* Cu6Zn5Ge [#10]: r²SCAN unit cell volume (12 atoms) 151.8 Å³
* Al2SiO5 [#141]: r²SCAN unit cell volume 317.8 Å³, number of atoms in the cell 32, volume per atom 9.930 Å³
* Ba4CaZn [#123]: AM05 volume of the unit cell 253.7 Å³, number of formula units Z 1
* ScInZn2Rh2O8 [#12]: r²SCAN+rVV10 cell volume (28 atoms) 320.9 Å³
* BaSr2Sn3O9 [#123]: rigid-ion Morse (force field) unit cell volume (Z = 1) 204.8 Å³
* ZnAlSbTe [#17]: r²SCAN unit cell volume 232.8 Å³, number of atoms in the cell 8
* FePtP6 [#12]: GGA-PBEsol volume of the unit cell (32 atoms) 485.6 Å³
* LiCa2CuN2 [#136]: r²SCAN volume of the unit cell (12 atoms) 182.5 Å³, volume per atom 15.21 Å³